Computed values

We ran r²SCAN on Mg3Rh4Ge [I4/mmm, tetragonal] and found that its reflectance (450 nm) is 52 %, its reflectance (550 nm) is 54 %, its reflectance (633 nm) is 54 % and its reflectance (650 nm) is 54 %.

When La5CO4 [Immm, orthorhombic] is calculated with r²SCAN, the reflectance (450 nm) is 17 %, the reflectance (550 nm) is 28 %, the reflectance (633 nm) is 46 % and the reflectance (650 nm) is 49 %.

When BaAgIn2Ga [I4mm, tetragonal] is calculated with r²SCAN, the reflectance (450 nm) is 57 %, the reflectance (550 nm) is 56 %, the reflectance (633 nm) is 61 % and the reflectance (650 nm) is 62 %.

When La2CoB10 [Pbam, orthorhombic] is calculated with r²SCAN, the reflectance (450 nm) is 37 %, the reflectance (550 nm) is 38 %, the reflectance (633 nm) is 38 % and the reflectance (650 nm) is 39 %.

When SrRh2Ga2 [I4/mmm, tetragonal] is calculated with r²SCAN, the reflectance (450 nm) is 51 %, the reflectance (550 nm) is 49 %, the reflectance (633 nm) is 60 % and the reflectance (650 nm) is 62 %.

We ran r²SCAN on Y2Au3Zn [Fmmm, orthorhombic] and found that its reflectance (450 nm) is 43 %, its reflectance (550 nm) is 65 %, its reflectance (633 nm) is 65 % and its reflectance (650 nm) is 65 %.

When Sr3Pd7Cu2 [R-3m] is calculated with r²SCAN, the reflectance (450 nm) is 52 %, the reflectance (550 nm) is 58 %, the reflectance (633 nm) is 58 % and the reflectance (650 nm) is 58 %.

We ran r²SCAN on La5CoGa2 [Pbam] and found that its reflectance (450 nm) is 60 %, its reflectance (550 nm) is 57 %, its reflectance (633 nm) is 55 % and its reflectance (650 nm) is 56 %.